Task: estimate the DFT-PBEsol result for MnCo2Se4 in C2/m, No. 12.
Answer: unit-cell volume 221.9 Å³ and number of atoms in the cell 14

Task: estimate the DFT (r2SCAN) result for Ce2NiGe6 in C2/m, No. 12.
Answer: cell volume 722.9 Å³ and number of formula units Z 4

Task: estimate the MACE-MPA-0+D3(BJ) (machine-learned potential) result for tetragonal LaOBiS2.
Answer: cell volume V (Z = 2) 223.0 Å³

Task: estimate the DFT (r2SCAN) result for Ba4Na4SeS3F4 in I4mm, No. 107.
Answer: cell volume (Z = 2) 733.5 Å³

Q: What does DFT (r2SCAN) give for Zr4Cu3 in I4/mmm, No. 139?
A: The cell volume V (Z = 2) is 254.5 Å³.

Task: estimate the DFT (r2SCAN) result for Ni2Ir in C2/m, No. 12.
Answer: unit cell volume 143.9 Å³, number of atoms in the cell 12 and volume per atom 11.99 Å³

Q: What does SevenNet-l3i5 (machine-learned potential) give for Co2Ni3Si10 in R-3m?
A: The cell volume V (hexagonal axes, 45 atoms) is 590.1 Å³.

Q: What does PET-OMat-S (machine-learned potential) give for In2Al3As4Sb in Imm2, No. 44?
A: The volume of the unit cell (20 atoms) is 542.5 Å³.

Q: What does MACE-MPA-0 (machine-learned potential) give for Hf5Mg in P4/mmm, No. 123?
A: The unit cell volume (Z = 1) is 134.6 Å³ and the volume per atom is 22.44 Å³.

Task: estimate the DFT (r2SCAN) result for Pd3GaO6 in Cmmm.
Answer: volume of the conventional unit cell (20 atoms) 221.2 Å³

Task: estimate the r2SCAN+rVV10 result for HfVSe3Te in P3m1, No. 156.
Answer: volume of the conventional unit cell (Z = 1) 147.3 Å³ and volume per atom 24.55 Å³

Task: estimate the PET-OMat-S (machine-learned potential) result for Na3Ba3AsSb2 in P-62m, No. 189.
Answer: unit cell volume (9 atoms) 311.8 Å³ and volume per atom 34.65 Å³

Q: What does hybrid DFT (HSE06) give for BaNi in P6_3/mmc, No. 194?
A: The cell volume is 109.6 Å³, the number of formula units Z is 2 and the volume per atom is 27.39 Å³.

Q: What does r2SCAN+D3(BJ) give for BaRh2Zn in R-3m?
A: The cell volume (hexagonal axes, Z = 3) is 277.3 Å³.

Task: estimate the PBE+D3(BJ) result for Ga3AlB2P6 in P-6m2.
Answer: unit cell volume 213.0 Å³ and number of atoms in the cell 12

Task: estimate the DFT-PBE result for BaH2 in Fm-3m, No. 225.
Answer: conventional cell volume 255.0 Å³, number of formula units Z 4 and volume per atom 21.25 Å³